{"formula": "La2MgO2Se2", "sg": "P-4m2", "xc": "DFT-r2SCAN", "V/N [Å3/atom]": 22}
{"formula": "PSScSe3", "sg": "P-1", "xc": "r²SCAN+rVV10", "elastic stiffness constant C24 [GPa]": -1.0, "elastic stiffness constant C25 [GPa]": 0.2, "elastic stiffness constant C26 [GPa]": 3.3, "elastic stiffness constant C34 [GPa]": 3.4, "elastic stiffness constant C35 [GPa]": -0.5, "elastic stiffness constant C36 [GPa]": 1.5}
{"formula": "O8Pd3Sr2", "sg": "C2/m", "case": "at 300 K", "xc": "DFT-r2SCAN", "a-axis phonon thermal conductivity κ_ph [W/mK]": 9.3, "κ_lat (b axis) [W/mK]": 14, "lattice thermal conductivity κ_l in the c direction [W/mK]": 14}
{"formula": "ordered K0.5Li0.5FeP", "sg": "P4mm", "xc": "DFT-r2SCAN", "electronic density of states at the Fermi level N(E_F) [per eV per atom]": 0.097}
{"formula": "RhTi2", "sg": "Cmcm", "xc": "DFT-r2SCAN", "average volume of rhodium atoms by Bader partitioning [Å³]": 21.9}
{"formula": "Pd5SnTe2", "case": "atomically thin sheet", "xc": "r²SCAN+D3(BJ)", "electronic density of states near the Fermi level (within about 0.4 eV) [states/eV per atom]": 0.416}
{"formula": "LaNdCu2O2S2", "sg": "P4mm", "xc": "r²SCAN shifted to the HSE06 gap", "remark": "4f levels left out", "threshold energy for direct absorption of 1 per micrometer [eV]": 2.92, "calculated optical absorption onset relative to E_g [eV]": 0.05, "threshold energy for direct absorption of 10 per micrometer [eV]": 3.61, "absorption coefficient at 589 nm from direct transitions [per μm]": 0.00, "ideal solar cell efficiency for a 0.5 μm thick absorber with direct absorption only [%]": 5.5}
{"formula": "CsMnS2", "sg": "C2/m", "xc": "r²SCAN+rVV10", "m_h* along b [m0]": 1.1, "hole effective mass along the c axis [m0]": 17}
{"formula": "BaGa4Mg2", "sg": "Immm", "xc": "DFT-r2SCAN", "V/N [Å3/atom]": 24}
{"formula": "C4H12Cu3Mo2N2O10", "sg": "P-1", "xc": "r²SCAN+U+rVV10", "E_above_hull [meV per atom]": 199, "theoretical density [g/cc]": 3.58}
{"formula": "BaGeO8V2", "sg": "P-3", "case": "at 300 K", "xc": "DFT-r2SCAN", "lattice component of thermal conductivity (κ_l) [W/mK]": 2.5, "lattice thermal conductivity without isotope scattering [W/mK]": 2.5, "lattice thermal conductivity at a grain size of 100 nm [W/mK]": 2.0, "phonon thermal diffusivity [mm²/s]": 1.2, "volumetric specific heat at constant volume [MJ/(m³ K)]": 2.12, "C_v-weighted anharmonic phonon linewidth as % of frequency": 3.2}
{"formula": "LiPt3B", "sg": "P-62m", "xc": "DFT-r2SCAN", "absorptive part of the interband relative permittivity at 0.5 eV": 27, "absorptive part of the interband relative permittivity at 0.75 eV": 18, "absorptive part of the interband relative permittivity at 1 eV": 31, "absorptive part of the interband relative permittivity at 1.25 eV": 34, "absorptive part of the interband relative permittivity at 1.5 eV": 28, "absorptive part of the interband relative permittivity at 2 eV": 18}
{"formula": "Ca2CoIr2", "sg": "Immm", "xc": "DFT-r2SCAN", "Co 3d orbital occupancy per atom": 7.7, "cobalt 3d band centre (filled states only, Fermi level at zero) [eV]": -2.61, "Ir 5d orbital occupancy per atom": 8.3, "iridium 5d band centre (filled states only, Fermi level at zero) [eV]": -2.84}
{"formula": "SrAg12", "sg": "I4/mmm", "xc": "DFT-r2SCAN", "absorptive part of the interband relative permittivity at 3 eV": 1.5, "absorptive part of the interband relative permittivity at 5 eV": 4.1}
{"formula": "Ag3Cs2", "sg": "P-3m1", "case": "spin-orbit: if heavy", "xc": "linear response in r²SCAN", "electron-phonon mass enhancement parameter λ at the r2SCAN level, after any spin-orbit coupling correction": 0.54}
{"formula": "RuPdAs", "sg": "F-43m", "xc": "DFT-r2SCAN", "calculated energy band gap [eV]": 0.0}
{"formula": "I2In2Pb3Te3", "sg": "Cmcm", "xc": "DFT-r2SCAN", "heat of formation [eV atom⁻¹]": -0.5}
{"formula": "Hg2Al3GaSe4", "sg": "Cm", "xc": "DFT-PBEsol", "remark": "doubtful", "electron band mass [m0]": 0.28}
{"formula": "Ge2HfNb2Ta", "sg": "I4mm", "xc": "PET-MAD-S 1.6 (machine-learned potential)", "V/N [Å3/atom]": 18}
{"formula": "ScZn12", "sg": "I4/mmm", "case": "point defect Vac_Sc[0], Sc-rich", "xc": "DFT-r2SCAN", "formation energy E_f [eV]": 3.1}
{"formula": "glassy Se0.81Sb0.13In0.06", "xc": "r²SCAN+rVV10", "remark": "a learned potential made the glass", "average Born dynamical charge of indium [e]": 2.90, "average Born dynamical charge of antimony [e]": 2.92, "average Born dynamical charge of selenium [e]": -0.67}
{"formula": "Cu6MoNb", "sg": "P4/mmm", "xc": "DFT-PBEsol", "electronic density of states near the Fermi level (within about 0.2 eV) [states/eV per atom]": 0.424, "modulus of rigidity (Hill average) [GPa]": 58.44, "E_Hill [GPa]": 159.2, "elastic constant C11 [GPa]": 316.5, "elastic constant C12 [GPa]": 81.32, "elastic constant C13 [GPa]": 180.5}
{"formula": "F-43m InSb(110) on Fd-3m Si(111), fit 4", "xc": "r²SCAN+rVV10", "shortest distance across the interface [Å]": 2.59}
{"formula": "S2Sb2Te", "sg": "C2/m", "xc": "r²SCAN+rVV10 shifted to the HSE06 gap", "refractive index extrapolated to infinite wavelength": 3.63, "high-frequency dielectric constant ε_∞": 13.2, "index of refraction n for 589 nm light": 4.37, "Δn (long-wavelength limit)": 1.007, "birefringence (λ = 589 nm)": 1.536, "threshold energy for direct absorption of 1 per micrometer [eV]": 0.94}
{"formula": "PtSeTe/BiClTe bilayer", "xc": "r²SCAN+rVV10 with HSE06 band edges", "remark": "this method failed a lab check: barrier for holes", "VBM of BiClTe relative to PtSeTe [eV]": -1.10}
{"formula": "AlCr3Mg2S8", "sg": "R-3m", "case": "temperature: 300", "xc": "DFT-PBEsol", "relative contribution of four-phonon processes to the scattering of heat-carrying modes at room temperature, from the Boltzmann transport equation with the PBEsol functional [%]": 4.8, "MFP above which phonons contribute half of κ_L at room temperature from the Boltzmann transport equation with PBEsol [nm]": 143.8}
{"formula": "CGaMn3", "sg": "Pm-3m", "xc": "DFT-r2SCAN", "theoretical density [g/cc]": 6.50, "energy relative to competing phases [meV per atom]": -5, "cohesive energy per atom [eV atom⁻¹]": 4.19, "electronic DOS g(E_F) [per eV per atom]": 0.46}
{"formula": "AgCuLa3", "sg": "Cmcm", "xc": "DFT-r2SCAN", "average net Bader charge per La atom [e]": 0.91, "average net Bader charge per Cu atom [e]": -1.30, "average net Bader charge per Ag atom [e]": -1.42}
{"formula": "V(PO4)F", "sg": "C2/c", "case": "at 300 K", "xc": "r²SCAN+U", "grain-interior phonon thermal conductivity parallel to a at 100 nm grain size [W/mK]": 8.2, "b-axis κ_ph within one 100 nm crystallite [W/mK]": 3.4, "lattice contribution to the thermal conductivity along c within one grain of size 100 nm [W/mK]": 7.8}
{"formula": "Al5Rh2Zr", "sg": "I4/mmm", "xc": "DFT-r2SCAN", "absorptive part of the interband relative permittivity at 0.5 eV": 26, "absorptive part of the interband relative permittivity at 0.75 eV": 17, "absorptive part of the interband relative permittivity at 1 eV": 22, "absorptive part of the interband relative permittivity at 1.25 eV": 30, "absorptive part of the interband relative permittivity at 1.5 eV": 24, "absorptive part of the interband relative permittivity at 2 eV": 21}
{"formula": "YIrGa4", "sg": "Cmcm", "xc": "DFT-r2SCAN", "average net Bader charge per Y atom [e]": 1.67, "average net Bader charge per Ir atom [e]": -1.60, "average net Bader charge per Ga atom [e]": -0.02}
{"formula": "glassy Ti0.65Al0.35O1.82", "xc": "r²SCAN+rVV10", "remark": "a learned potential made the glass", "harmonic specific heat at 500 K [J/(g K)]": 0.870, "harmonic specific heat at 600 K [J/(g K)]": 0.908}